Computed values

Within HSE06+D3(BJ), ordered InSe0.75S0.25 (R3m, rhombohedral) (+2% biaxial (0001) strain at constant perpendicular cell length) is found to have a computed band gap of 0.94 eV.

RhSn2 (Cmce, orthorhombic) (+2% uniaxial deformation along [100], cell otherwise fixed) was studied in HSE12, where its computed band gap equals 0.00 eV. Experiment gives unstrained RhSn2 (C16, I4/mcm) a band gap of 0 eV (a metal, no gap).

Mg2CdS3 (Fdd2) was studied in r2SCAN+SOC, where its computed band gap equals 3.06 eV.

Within GLLB-SC, OCl2 (I41/amd, tetragonal) (1 GPa) is found to have a computed band gap of 2.87 eV.

Ti3Pd2Cu2As4 (Pm, monoclinic) was studied in HSE06 hybrid DFT, where its computed band gap equals 0.00 eV.

Within r2SCAN+rVV10, La4As3S (Cmmm, orthorhombic) is found to have a computed band gap of 0.00 eV.

Within HSE06 hybrid DFT, CsBa2TaO5 (Immm) (on the lattice of RbBa2TaO5) is found to have a computed band gap of 4.58 eV.

Within r2SCAN meta-GGA, Fe4Pt (I4/m) is found to have a computed band gap of 0.00 eV.

Co3(P2O7)2 (P-1) was studied in r2SCAN+U, where its computed band gap equals 0.91 eV.

Within r2SCAN meta-GGA, CdRuF6 (R-3, rhombohedral) is found to have a computed band gap of 0.54 eV.

MnNi5Pd2 (I4/mmm) (on the lattice of MnNi5Cu2) was studied in r2SCAN meta-GGA, where its computed band gap equals 0.00 eV.

Within BLYP, InGa2Al2P5 (I-4m2) is found to have a computed band gap of 1.48 eV.

Within r2SCAN meta-GGA, CsLaZnTe3 (Cmcm, orthorhombic) is found to have a computed band gap of 1.99 eV. Measurements on it find a band gap of 2.12 eV (orthorhombic, approximate).

Cd2Hg4STe5 (P3m1, trigonal) ([1-100] axis strained uniaxially by +1%) was studied in HSE06 hybrid DFT, where its computed band gap equals 0.00 eV.

Within HSE06 hybrid DFT, Cs3Pr2ErTe6 (C2/m, monoclinic) (remark: 4f levels left out) is found to have a computed band gap of 1.89 eV.

SrTi(BO3)2 (R-3, rhombohedral) was studied in an optimally tuned hybrid with spin-orbit coupling, where its computed band gap equals 5.97 eV.